Calculated properties

compound  symmetry  functional  result
SrCo2GaN  Cmcm  r²SCAN  energy above the convex hull 105 meV/atom; cohesive energy of the solid 4.12 eV atom⁻¹; electronic DOS g(EF) 0.58 per eV per atom; band-structure Sommerfeld coefficient γ_band 6.80 mJ/(mol K²); density ρ 6.43 g cm⁻³
Ba2Au5Al5  Amm2  r²SCAN  energy above the convex hull 0.0 meV/atom; cohesive energy of the solid 3.95 eV atom⁻¹; electronic DOS g(EF) 0.31 per eV per atom; band-structure Sommerfeld coefficient γ_band 8.8 mJ/(mol K²); density ρ 9.00 g cm⁻³; E_form (SOC) -0.708 eV atom⁻¹
Ba2MgAg3  Fmmm  r²SCAN  energy above the convex hull 51 meV/atom; cohesive energy of the solid 2.60 eV atom⁻¹; electronic DOS g(EF) 0.69 per eV per atom; band-structure Sommerfeld coefficient γ_band 9.78 mJ/(mol K²); density ρ 5.50 g cm⁻³
Sc2Pt5Ga  Pbam  r²SCAN  energy above the convex hull 5 meV/atom; cohesive energy of the solid 6.02 eV atom⁻¹; electronic DOS g(EF) 0.51 per eV per atom; band-structure Sommerfeld coefficient γ_band 9.68 mJ/(mol K²); density ρ 14.89 g cm⁻³; E_form (SOC) -1.078 eV atom⁻¹
Sr2PtGa3  P6_3/mmc  r²SCAN  energy above the convex hull 84 meV/atom; cohesive energy of the solid 3.64 eV atom⁻¹; electronic DOS g(EF) 0.31 per eV per atom; band-structure Sommerfeld coefficient γ_band 4.38 mJ/(mol K²); density ρ 7.45 g cm⁻³; E_form (SOC) -0.671 eV atom⁻¹
LaAl11  I4_1/amd  r²SCAN  energy above the convex hull 36 meV/atom; cohesive energy of the solid 3.75 eV atom⁻¹; electronic DOS g(EF) 0.46 per eV per atom; band-structure Sommerfeld coefficient γ_band 13.1 mJ/(mol K²); density ρ 3.33 g cm⁻³
NbVMo4  P4/mmm  r²SCAN  energy above the convex hull 10 meV/atom; cohesive energy of the solid 5.72 eV atom⁻¹; electronic DOS g(EF) 0.46 per eV per atom; band-structure Sommerfeld coefficient γ_band 6.54 mJ/(mol K²); density ρ 9.38 g cm⁻³
LaMgFe2Al7  Pbam  r²SCAN  energy above the convex hull 10 meV/atom; cohesive energy of the solid 3.96 eV atom⁻¹; electronic DOS g(EF) 0.40 per eV per atom; band-structure Sommerfeld coefficient γ_band 10.3 mJ/(mol K²); density ρ 4.07 g cm⁻³
Y3In2Al2  C2/m  r²SCAN  energy above the convex hull 76 meV/atom; cohesive energy of the solid 4.01 eV atom⁻¹; electronic DOS g(EF) 0.68 per eV per atom; band-structure Sommerfeld coefficient γ_band 11.13 mJ/(mol K²); density ρ 5.21 g cm⁻³
YbV(AsO4)2  C2/m  r2SCAN+U  energy above the convex hull 36 meV/atom; electronic DOS g(EF) 0.55 per eV per atom; band-structure Sommerfeld coefficient γ_band 15.5 mJ/(mol K²); density ρ 5.48 g cm⁻³; E_form (SOC) -2.184 eV atom⁻¹
Sr2ZnGa  P2_1/m  r²SCAN  energy above the convex hull 19 meV/atom; cohesive energy of the solid 2.31 eV atom⁻¹; electronic DOS g(EF) 0.59 per eV per atom; band-structure Sommerfeld coefficient γ_band 5.52 mJ/(mol K²); density ρ 4.15 g cm⁻³
MoNi4Pt5  P4/mmm  r²SCAN  energy above the convex hull 32 meV/atom; cohesive energy of the solid 5.43 eV atom⁻¹; electronic DOS g(EF) 0.97 per eV per atom; band-structure Sommerfeld coefficient γ_band 22.9 mJ/(mol K²); density ρ 16.04 g cm⁻³; E_form (SOC) -0.161 eV atom⁻¹